{"formula": "monoclinic BaTh(PO4)2", "sg": "C2/c", "xc": "r2SCAN", "second-order elastic constant C44 [GPa]": 52.5, "second-order elastic constant C55 [GPa]": 20.7, "second-order elastic constant C66 [GPa]": 15.1, "second-order elastic constant C15 [GPa]": 8.5, "second-order elastic constant C25 [GPa]": 0.7, "second-order elastic constant C35 [GPa]": -9.5}